{"formula": "BaCdSiS4", "sg": "Ama2", "xc": "r²SCAN+rVV10", "shear modulus [GPa]": 19, "Young's modulus [GPa]": 48}
{"formula": "AgNbO3", "sg": "I41", "xc": "r²SCAN", "shear modulus [GPa]": 21, "Young's modulus [GPa]": 53}
{"formula": "Sc3Cu4Zn2", "sg": "C2/m", "xc": "r²SCAN", "shear modulus [GPa]": 26.9, "Young's modulus [GPa]": 73.8, "Poisson ratio": 0.37, "density [g/cm³]": 6.04, "hydrostatic bulk modulus [GPa]": 88.8, "universal anisotropy index": 1.5}
{"formula": "Sc2Fe3Si", "sg": "P63/mmc", "xc": "r²SCAN", "shear modulus [GPa]": 90, "Young's modulus [GPa]": 217}
{"formula": "ScAg2Al", "sg": "Fm-3m", "xc": "r²SCAN", "shear modulus [GPa]": 32.7, "Young's modulus [GPa]": 88.9, "Poisson ratio": 0.36, "density [g/cm³]": 6.77, "hydrostatic bulk modulus [GPa]": 105, "universal anisotropy index": 3.8}
{"formula": "Ta2Pd9Zn", "sg": "P4/mmm", "xc": "r²SCAN", "shear modulus [GPa]": 88.2, "Young's modulus [GPa]": 231, "Poisson ratio": 0.31, "density [g/cm³]": 12.8, "hydrostatic bulk modulus [GPa]": 201, "universal anisotropy index": 0.38}
{"formula": "YAgO2", "sg": "P21/c", "xc": "r²SCAN", "shear modulus [GPa]": 41, "Young's modulus [GPa]": 110}
{"formula": "Y4ScAu5", "sg": "P4/mmm", "xc": "r²SCAN", "shear modulus [GPa]": 35.7, "Young's modulus [GPa]": 95.4, "Poisson ratio": 0.34, "density [g/cm³]": 10.3, "hydrostatic bulk modulus [GPa]": 98.4, "universal anisotropy index": 0.01}
{"formula": "Ti7As2S2", "sg": "Imm2", "xc": "r²SCAN", "shear modulus [GPa]": 78.4, "Young's modulus [GPa]": 200, "Poisson ratio": 0.28, "density [g/cm³]": 5.41, "hydrostatic bulk modulus [GPa]": 150}
{"formula": "TiTaNbIr", "sg": "F-43m", "xc": "r²SCAN", "shear modulus [GPa]": 87.8, "Young's modulus [GPa]": 233, "Poisson ratio": 0.33, "density [g/cm³]": 13.2, "hydrostatic bulk modulus [GPa]": 223, "universal anisotropy index": 0.13}
{"formula": "CdSb2", "sg": "P-3m1", "xc": "r²SCAN+rVV10", "shear modulus [GPa]": 21.0, "Young's modulus [GPa]": 55.2, "Poisson ratio": 0.31, "density [g/cm³]": 7.13, "hydrostatic bulk modulus [GPa]": 49.0, "universal anisotropy index": 2.0}
{"formula": "Y3ZnGa2", "sg": "Cmcm", "xc": "r²SCAN", "shear modulus [GPa]": 30, "Young's modulus [GPa]": 78}
{"formula": "Sb2AsSe", "sg": "Cm", "xc": "r²SCAN+rVV10", "shear modulus [GPa]": 15.0, "Young's modulus [GPa]": 40.1, "Poisson ratio": 0.34, "density [g/cm³]": 6.33, "hydrostatic bulk modulus [GPa]": 39.6, "universal anisotropy index": 5.7}
{"formula": "Ta2Nb2In", "sg": "C2/m", "xc": "r²SCAN", "shear modulus [GPa]": 60.3, "Young's modulus [GPa]": 161, "Poisson ratio": 0.34, "density [g/cm³]": 11.7, "hydrostatic bulk modulus [GPa]": 163, "universal anisotropy index": 0.85}
{"formula": "KUSe4", "sg": "C2/m", "xc": "r²SCAN+rVV10", "shear modulus [GPa]": 7, "Young's modulus [GPa]": 19}
{"formula": "Ca2YNbO6", "sg": "Pc", "xc": "r²SCAN", "shear modulus [GPa]": 64.7, "Young's modulus [GPa]": 166, "Poisson ratio": 0.28, "density [g/cm³]": 4.56, "hydrostatic bulk modulus [GPa]": 124, "universal anisotropy index": 0.24}